Computed values

Ag6ZnGa (No. 2) by r²SCAN → average Bader charge of Ag -0.11 e, average Bader charge of Zn 0.33 e, average Bader charge of Ga 0.31 e
TaV2Pt (No. 40) by r²SCAN → average Bader charge of Ta 0.71 e, average Bader charge of V 0.78 e, average Bader charge of Pt -2.27 e
Ca4SnSb (No. 123) by r²SCAN → average Bader charge of Ca 1.33 e, average Bader charge of Sn -2.89 e, average Bader charge of Sb -2.42 e
Ba2CoF6 (No. 2) by r2SCAN+U → average Bader charge of Ba 1.72 e, average Bader charge of Co 1.52 e, average Bader charge of F -0.83 e
ordered Mg1.5Zn0.5Rh (No. 65) by r²SCAN → average Bader charge of Mg 1.57 e, average Bader charge of Rh -1.93 e, average Bader charge of Zn -0.86 e
cadmium chromate (No. 12) by r²SCAN → average Bader charge of Cd 1.46 e, average Bader charge of Cr 2.21 e, average Bader charge of O -0.92 e
Mg3ZrTi2N6 (No. 12) by r²SCAN → average Bader charge of Mg 1.72 e, average Bader charge of Zr 2.32 e, average Bader charge of Ti 2.07 e, average Bader charge of N -1.94 e
HoFeGe2 (No. 11) by r²SCAN → average Bader charge of Ho 1.60 e, average Bader charge of Fe -0.21 e, average Bader charge of Ge -0.70 e
Ba2SrRhO6 (No. 12) by r²SCAN → average Bader charge of Ba 1.60 e, average Bader charge of Sr 1.57 e, average Bader charge of Rh 2.03 e, average Bader charge of O -1.13 e
HfMn2Pd8 (No. 12) by r²SCAN → average Bader charge of Hf 1.87 e, average Bader charge of Mn 0.88 e, average Bader charge of Pd -0.45 e
BaSr3Ca8 (Cm) by r²SCAN → average Bader charge of Ba 0.51 e, average Bader charge of Sr 0.71 e, average Bader charge of Ca -0.28 e
Ti2CuGa3 (No. 69) by r²SCAN → average Bader charge of Ti 1.19 e, average Bader charge of Cu -0.64 e, average Bader charge of Ga -0.58 e